{"compound": "Ga₂Te₅", "space_group": "No. 87", "system": "no spin", "method": "r²SCAN", "calculated density [g/cm^3]": 5.62, "cohesive energy (E_coh) [eV atom⁻¹]": 2.73, "observed": "Ga2Te5 (tetragonal, I4/m): density 5.85 g/cm³ (single crystal, directly measured density)"}
{"compound": "WMgO₄", "space_group": "No. 88", "method": "r²SCAN", "calculated density [g/cm^3]": 6.90, "formation energy with respect to competing phases [meV atom⁻¹]": 111, "cohesive energy (E_coh) [eV atom⁻¹]": 6.05, "observed": "WMgO4 (P2/c): density 6.89 g/cm³"}
{"compound": "AuLiAs₂I₈", "space_group": "No. 5", "method": "r²SCAN", "calculated density [g/cm^3]": 4.98, "formation energy with respect to competing phases [meV atom⁻¹]": 35, "cohesive energy (E_coh) [eV atom⁻¹]": 2.08}
{"compound": "YbLiCl₃", "space_group": "No. 63", "method": "r²SCAN+D4", "calculated density [g/cm^3]": 4.68, "formation energy with respect to competing phases [meV atom⁻¹]": 6}
{"compound": "Mn2C", "space_group": "Pnnm", "method": "r²SCAN", "calculated density [g/cm^3]": 6.39, "formation energy with respect to competing phases [meV atom⁻¹]": -14, "cohesive energy (E_coh) [eV atom⁻¹]": 4.77, "DOS at EF [per eV per atom]": 0.45}
{"compound": "Be₄ScNaP₄", "space_group": "No. 164", "method": "r²SCAN", "calculated density [g/cm^3]": 2.50, "formation energy with respect to competing phases [meV atom⁻¹]": -26, "cohesive energy (E_coh) [eV atom⁻¹]": 4.09}
{"compound": "Zn₃Cs₂Si₂Se₈", "space_group": "No. 5", "method": "r²SCAN+rVV10", "calculated density [g/cm^3]": 4.95, "formation energy with respect to competing phases [meV atom⁻¹]": 76, "cohesive energy (E_coh) [eV atom⁻¹]": 3.38}
{"compound": "LiMnF3", "space_group": "R3m", "method": "r²SCAN+U", "calculated density [g/cm^3]": 3.44, "formation energy with respect to competing phases [meV atom⁻¹]": 79}
{"compound": "Pr₂ONI", "space_group": "No. 119", "method": "r²SCAN", "calculated density [g/cm^3]": 5.97, "formation energy with respect to competing phases [meV atom⁻¹]": 54}
{"compound": "ZnMn₄MgAs₄", "space_group": "No. 121", "method": "r²SCAN", "calculated density [g/cm^3]": 4.84, "cohesive energy (E_coh) [eV atom⁻¹]": 3.20}
{"compound": "HfHgCl₄", "space_group": "No. 15", "method": "optB86b-vdW", "calculated density [g/cm^3]": 4.66, "formation energy with respect to competing phases [meV atom⁻¹]": 51}
{"compound": "AlSr₂SbO₆", "space_group": "No. 164", "method": "r²SCAN", "calculated density [g/cm^3]": 5.73, "formation energy with respect to competing phases [meV atom⁻¹]": 36, "cohesive energy (E_coh) [eV atom⁻¹]": 5.43}
{"compound": "W₂Hg₂TeSe₃", "space_group": "No. 156", "system": "no spin", "method": "r²SCAN+rVV10", "calculated density [g/cm^3]": 10.13, "cohesive energy (E_coh) [eV atom⁻¹]": 3.94}
{"compound": "AlPt₂Br₇", "space_group": "No. 2", "method": "r²SCAN+D4", "calculated density [g/cm^3]": 5.24, "formation energy with respect to competing phases [meV atom⁻¹]": 46}
{"compound": "TbCuAl", "space_group": "Imma", "method": "r²SCAN", "calculated density [g/cm^3]": 7.55, "formation energy with respect to competing phases [meV atom⁻¹]": 68, "DOS at EF [per eV per atom]": 0.53}
{"compound": "KPH₂Se₂", "space_group": "No. 15", "method": "r²SCAN+rVV10", "calculated density [g/cm^3]": 2.54, "formation energy with respect to competing phases [meV atom⁻¹]": 6, "cohesive energy (E_coh) [eV atom⁻¹]": 2.92}